Calculated properties

- monoclinic MoSe8V3 (Pm): r²SCAN+rVV10 mean Bader charge (V) 1.35 e, mean Bader charge (Mo) 1.10 e, mean Bader charge (Se) -0.64 e
- monoclinic CuScSe3Sn (P21/m): r2SCAN electron mass (along b) 0.46 m_e, electron mass (at 17° from [10−1]) 1.0 m_e, electron mass (at 13° from [101]) 1.8 m_e
- CaAgScCl6 (P-31c): r²SCAN+rVV10 electrons per atom (filled shells, Ag 4d) 9.9, band centre from the valence band top (filled shells, Ag 4d) -1.35 eV, electrons per atom (filled shells, Sc 3d) 1.5, electrons per atom (filled shells, Cl 3p) 5.6, band centre from the valence band top (filled shells, Cl 3p) -2.41 eV
- rhombohedral BaO12Pu3Rb4 (R-3): r²SCAN+U energy above hull 30 meV/atom, density 6.76 g/cm³
- monoclinic Al5Zn2 (C2/c): r2SCAN interband ε2 (3 eV) 7.1, interband ε2 (5 eV) 1.3
- triclinic BrI2In (P1): r²SCAN+rVV10 exfoliation energy 11.7 meV/Å², exfoliation energy 64 meV/atom, layer step in vacuum level 0.20 eV
- Ga2SbAs (I-42d), holes: r²SCAN+SOC (remark: The undoped crystal's own electrons and holes change the coefficient by 10 μV/K or more up to 10¹⁸ per cm³ at 900 K, and the second set's often at heavier doping and lower temperature too. Those values hang on the gap, and on giving electrons and holes the same relaxation time. r2SCAN usually makes a gap too narrow. HSE06 gives these bands a gap of 0.97 eV) Seebeck coefficient at 900 K (doping 1e+18 per cm³) 189 μV/K, Seebeck coefficient at 900 K (doping 1e+19 per cm³) 382 μV/K, Seebeck coefficient at 900 K (doping 1e+20 per cm³) 208 μV/K, Seebeck coefficient at 900 K (doping 1e+21 per cm³) 88 μV/K
- anti-ThCr2Si2-type Gd2BiO2 (101)/β-TeO3 (11-20) junction: r²SCAN+rVV10 (remark: this method failed a lab check: work of separation) work of separation 3.34 J/m²